We ran DFT-r2SCAN on ordered Mg0.9375Zn0.0625S (P-42m, No. 111) and found that its self-trapped hole (STH) level above E_v is 0.73 eV and its hole self-trapping energy is 0.14 eV. When Fe1 Nb2 Pt1 (P4/mmm, No. 123) is calculated with DFT-r2SCAN, the η of the EFG at Nb is 0.00, the zz component of the Fe electric-field-gradient tensor in its principal axis system is -0.75 ×10²¹ V/m² and the η of the EFG at Fe is 0.00.